| Crystal | Space group | Method | Remark | Result |
|---|---|---|---|---|
| Na5SnBi4 | P4/mmm | r2SCAN+rVV10 | - | cell volume 273.2 Å³; number of atoms in the cell 10 |
| rhombohedral V9N4 | R-3m, no. 166 | DFT-r2SCAN | - | cell volume (hexagonal axes, Z = 6) 831.5 Å³ |
| orthorhombic Zr2NbSiO8 | Cmmm, no. 65 | SevenNet-l3i5 (machine-learned potential) | - | cell volume 278.6 Å³; number of formula units Z 2 |
| La2NiScO6 | P21/c | r2SCAN+U | - | cell volume (Z = 2) 247.2 Å³ |
| B1 YSe | - | DFT (LDA) | - | cell volume 178.8 Å³; number of formula units Z 4 |
| rhombohedral GeSi2C2 | R3m, no. 160 | PET-OMAD-S (machine-learned potential) | - | cell volume (hexagonal axes, Z = 6) 373.1 Å³ |
| In3PAs2 | Cm | DFT-r2SCAN | - | cell volume 330.5 Å³; number of atoms in the cell 12 |
| monoclinic La3Si3Sb | C2/m, no. 12 | DFT-r2SCAN | - | cell volume (Z = 12) 2282 Å³ |
| cubic ScCrNi4 | F-43m, no. 216 | DFT-r2SCAN | - | cell volume (24 atoms) 306.0 Å³ |
| MoC | Immm | DFT-PBEsol | - | cell volume (Z = 12) 246.0 Å³; volume per atom 10.25 Å³ |
| triclinic CuAgAs2O4 | P1, no. 1 | DFT-PBEsol | - | cell volume 123.5 Å³; number of formula units Z 1; volume per atom 15.43 Å³ |
| ZrTe5 | Cmcm | vdW-DF3-opt2 | - | cell volume (24 atoms) 797.8 Å³ |
| MAX-phase Nb2GaC | - | DFT-PBEsol | - | cell volume (Z = 2) 113.4 Å³ |
| monoclinic Ru2AgP3 | Pm, no. 6 | r2SCAN+rVV10 | - | cell volume (Z = 12) 1059 Å³ |
| orthorhombic AuSb2 | Pnnm, no. 58 | MS-B86bl | - | cell volume (Z = 2) 156.5 Å³ |
| tetragonal RaBe2As2 | I4/mmm, no. 139 | DFT-r2SCAN | - | cell volume 206.7 Å³; number of atoms in the cell 10 |
| TbBi2O4Br | P4/mmm | r2SCAN+rVV10 | - | cell volume 137.7 Å³; number of formula units Z 1 |
| orthorhombic Cd2HgZnSTe3 | Amm2, no. 38 | r2SCANh+SOC | - | cell volume 491.7 Å³; number of formula units Z 2 |
| cubic Mg2Sc6O | Fm-3m, no. 225 | MS1 | - | cell volume (36 atoms) 768.5 Å³ |
| monoclinic Nd2CuTiO6 | P2_1/c, no. 14 | DFT-r2SCAN | - | cell volume (20 atoms) 240.6 Å³; volume per atom 12.03 Å³ |
| SrSiF6 | R-3 | PET-MAD-S 1.6 (machine-learned potential) | doubtful: it relaxed to a cell whose proportions differ from the given one's by over 8% | cell volume (hexagonal axes, 24 atoms) 329.6 Å³ |
| Cs2KMnF6 | Fm-3m | rVV10 | - | cell volume (40 atoms) 738.8 Å³ |
| orthorhombic InCu3O2 | Pmma, no. 51 | DFT-r2SCAN | - | cell volume 186.0 Å³; number of atoms in the cell 12 |
| chalcopyrite LiInTe2 | - | CHGNet 0.3.0 (machine-learned potential) | - | cell volume 541.3 Å³; number of formula units Z 4 |